With PET-OMAD-S (machine-learned potential), we obtain for RbGeCl3 [P21/m] a cell volume V (Z = 2) of 302.1 Å³.
With BLYP, we obtain for Cu6SnSb [Pmm2] (remark: doubtful: it relaxed to a cell whose proportions differ from the given one's by over 8%) a cell volume V of 128.8 Å³ and a number of formula units Z of 1.
With PET-OMat-S (machine-learned potential), we obtain for NaLuO2 [I4_1/amd] a cell volume V of 206.2 Å³, a number of formula units Z of 4 and a volume per atom of 12.89 Å³.
With SevenNet-l3i5+D3(BJ) (machine-learned potential), we obtain for InAlBP3 [Imm2] (remark: doubtful: it relaxed to a cell whose proportions differ from the given one's by over 8%) a cell volume V (12 atoms) of 207.3 Å³ and a volume per atom of 17.27 Å³.
With r2SCAN+D3(BJ), we obtain for Be4SeS3 [I4mm] a cell volume V of 263.9 Å³ and a number of formula units Z of 2.
With r2SCAN+U, we obtain for Fe3TiO6 [P1] a cell volume V of 103.5 Å³ and a number of atoms in the cell of 10.
With r2SCAN+rVV10, we obtain for Cu2WO4 [P2/c] a cell volume V of 169.8 Å³ and a number of formula units Z of 2.
With r2SCAN+rVV10, we obtain for Bi2Se3 [Immm] a cell volume V (10 atoms) of 304.4 Å³.
With r2SCAN+U, we obtain for La8Mo7O24 [P-1] a cell volume V (Z = 1) of 532.4 Å³.
Calculations on Nb3Ag [Cmmm] with DFT-r2SCAN yield a cell volume V (8 atoms) of 142.0 Å³.
Calculations on CsLi2TeCl [I4mm] with PET-OMAD-S (machine-learned potential) yield a cell volume V of 284.6 Å³, a number of formula units Z of 2 and a volume per atom of 28.46 Å³.
Calculations on Mg4S2SeTe [R3m] with DFT-PBEsol yield a cell volume V (hexagonal axes) of 621.2 Å³ and a number of atoms in the cell of 24.
With vdW-DF3-opt2, we obtain for L12 TaAl3 a cell volume V of 63.78 Å³, a number of formula units Z of 1 and a volume per atom of 15.94 Å³.
Calculations on La4Co3In16 [P4/mmm] with DFT-r2SCAN yield a cell volume V of 549.2 Å³ and a number of atoms in the cell of 23.
With SevenNet-0 (machine-learned potential), we obtain for NbZr2GeO8 [Pmm2] a cell volume V (Z = 1) of 139.0 Å³.
With SevenNet-0 (machine-learned potential), we obtain for Co2B [C2/m] a cell volume V of 104.9 Å³, a number of formula units Z of 4 and a volume per atom of 8.742 Å³.
Calculations on Dy2TeSe2 [Immm] with DFT-HSE06 yield a cell volume V of 320.6 Å³, a number of atoms in the cell of 10 and a volume per atom of 32.06 Å³.
Calculations on BiTe [P-3m1] with DFT-r2SCAN yield a cell volume V (12 atoms) of 435.2 Å³ and a volume per atom of 36.27 Å³.
Calculations on Na2Mo2O7 [C2/m] with DFT-r2SCAN yield a cell volume V (Z = 2) of 346.1 Å³ and a volume per atom of 15.73 Å³.
Calculations on monoclinic YO(OH) with DFT-r2SCAN yield a cell volume V of 88.32 Å³ and a number of atoms in the cell of 8.
With r2SCAN+rVV10, we obtain for MgHg3O4 [C2] a cell volume V of 680.2 Å³ and a number of formula units Z of 6.
With DFT-r2SCAN, we obtain for Sc4GeSe3 [I4/mmm] a cell volume V of 328.6 Å³ and a number of formula units Z of 2.
Calculations on Ho2Ni2Si [C2/c] with DFT-r2SCAN yield a cell volume V of 346.2 Å³ and a number of formula units Z of 4.
With MACE-MPA-0 (machine-learned potential), we obtain for Rb2LaInO4 [P2/m] a cell volume V of 146.5 Å³, a number of formula units Z of 1 and a volume per atom of 18.31 Å³.